Crystal & Symmetry & Theory & DOS within ~0.4 eV of EF [states/eV per atom] \\
\hline
AlBiS₂ & C2/c, #15 & SCAN+rVV10 & 0.101 \\
Pt₃Ag₄ & R3, #146 & r2SCAN-L & 0.622 \\